r2SCAN run on orthorhombic ruthenium ditelluride finished: Fröhlich-model mass m* of valence-band holes = 0.42 m_0, Fröhlich effective mass for electrons = 0.90 m_0
r2SCAN run on monoclinic tin(IV) selenite in #14 finished: Fröhlich-model mass m* of valence-band holes = 4.5 m_0, Fröhlich effective mass for electrons = 1.0 m_0